{"compound": "trigonal ZrNaCsF6", "space_group": "P312", "method": "PET-MAD-S 1.6 (machine-learned potential)", "arithmetic mean of the Voigt and Reuss shear moduli [GPa]": 8.35, "E_Hill [GPa]": 22.31, "Poisson's ratio (Voigt–Reuss–Hill average)": 0.336, "longitudinal sound speed in the polycrystalline material [km s⁻¹]": 3.236, "polycrystalline shear wave velocity [km s⁻¹]": 1.609, "Debye temperature from elastic constants [K]": 195.9}
{"compound": "orthorhombic Ga2PdSrGe", "space_group": "Cmcm", "method": "DFT (r2SCAN)", "principal EFG component Vzz at the Ge site [×10²¹ V/m²]": -0.98, "Ge-site field-gradient asymmetry parameter": 1, "abs(CQ) for Ge [MHz]": 4.66, "position of the highest-frequency peak in the germanium NQR spectrum [MHz]": 0.709}
{"compound": "trigonal V2YbRb3O8", "space_group": "P-3m1", "method": "DFT (r2SCAN)", "electron DOS mass mde [m_0]": 11, "electron effective density of states (Nc) at room temperature [cm⁻³]": 8.7e+20, "energy distance to the next-lowest conduction band with the same spin orientation [eV]": 2.50, "E_CBM(opposite spin) − E_CBM [eV]": 2.50, "effective hole mass [m_0]": 14, "hole density-of-states effective mass [m_0]": 13}
{"compound": "Y2TaIr3", "space_group": "P63/mmc", "method": "DFT (r2SCAN)", "principal EFG component Vzz at the Y site [×10²¹ V/m²]": 3.30, "Y-site field-gradient asymmetry parameter": 0.00, "principal EFG component Vzz at the Ta site [×10²¹ V/m²]": -29.3, "Ta-site field-gradient asymmetry parameter": 0.00, "abs(CQ) for Ta [MHz]": 2248, "position of the highest-frequency peak in the tantalum NQR spectrum [MHz]": 482}